MnPd4Au4 [I4/mmm] / GGA-PBEsol / mean spin polarisation of a current that phonons alone scatter 45 % / largest spin polarisation along any direction of a current that phonons alone scatter 53 % / size of the mean spin polarisation of a current that phonons alone scatter 45 % / phonon-limited resistivity at 300 K along the best direction 2.57 μΩ cm